Calculated properties

compound & symmetry & system & experiment & method & result \\
\hline
Cs2Pd3Se4 & Fmmm, No. 69 & - & - & derived from perturbation theory for the dielectric response (r2SCAN) & largest principal refractive index 2.78; average transverse effective charge of palladium 0.45 e \\
w-BN & - & -1.6% (11-20) biaxial strain & unstrained BN (cubic (c-BN), F-43m): shear modulus 405 GPa; unstrained BN (phase not stated): Young's modulus 33.8 GPa (ceramic, 298 K, perpendicular to grain) & DFT (PBEsol) & hole effective mass (harmonic mean over directions) 0.693 m_0; arithmetic mean of the Voigt and Reuss shear moduli 407.1 GPa; Young's modulus (Voigt–Reuss–Hill average) 927.0 GPa; E_strain 10.16 meV per atom; avg. in-plane stress (+ = tension) -17.57 GPa \\
LaMnGa3 & P4/nmm, No. 129 & - & - & r2SCAN meta-GGA & crystal density 6.61 g/cm^3; decomposition energy (negative if stable) 40 meV per atom; cohesion energy 3.68 eV atom⁻¹; DOS at the Fermi level 0.24 per eV per atom \\
Mg5TlGa2 & I4/mcm, No. 140 & - & - & PBEsol, Reuss's bound at 300 K & Reuss-averaged bulk modulus at 300 K (PBEsol) 39.6 GPa \\